First-principles data

| Formula | Symmetry | Theory | Remark | Magnetic moment [μB/formula unit] |
|---|---|---|---|---|
| K2Sr2Pd | P-3m1 | r²SCAN+rVV10 | - | 0.00 |
| delafossite CuTaN₂ | R3̄m, #166 | r2SCAN | - | 0.00 |
| In2TeSe2 | R-3m | HSE06+D3 | - | 0.00 |
| TeSe | P3221 | r²SCAN+D4 | - | 0.00 |
| tetragonal Mn₁₅Co₄Ga | P4/mmm, #123 | r2SCAN | - | 23.19 |
| B2 RuAl | - | rev-vdW-DF2 | - | 0.00 |
| orthorhombic Mn₅Ge | Cmmm, #65 | r2SCAN | - | 2.40 |
| TlMnF3 | Pm-3m | AM05 | - | 0.00 |
| YCuI4 | C2/m | r²SCAN+D4 | - | 0.00 |
| trigonal Co₃Cu₄Pt | P3m1, #156 | revPBE | another spin order may be lower | 4.78 |
| Sr2Rh3P3 | Immm | r2SCAN | - | 0.00 |
| tetragonal Sr₄Cu₂Ti₂O₁₁ | I4/mmm, #139 | r2SCAN | - | 0.00 |
| MnScTiO4 | C2/m | r²SCAN+U | - | 0.00 |
| orthorhombic VO(OH)₂ | Cmcm, #63 | r²SCAN+D4 | - | 0.00 |
| monoclinic LiAuHfTe₃ | P2₁/m, #11 | r2SCAN | - | 0.00 |
| orthorhombic Sr₂Fe₃O₃Se₂ | Pbam, #55 | r2SCAN | - | 0.00 |
| tetragonal Tl₂Si₂O₇ | P4₁2₁2, #92 | r2SCAN | - | 0.00 |